Q: What does r²SCAN give for a F interstitial defect in low tridymite (silicon(IV) oxide) (Cc) (remark: with the framework broken)?
A: The binding energy of one added F atom is -0.02 eV.